First-principles data

Task: estimate the RPBE result for a Mo₃N₅(001) slab [No. 63].
Answer: RPBE-calculated hydrogen adsorption energy ΔE_H* -0.37 eV, E_ads of OH (RPBE) -0.07 eV and relative adsorption energy Ead(H) − Ead(OH) at the RPBE level -0.31 eV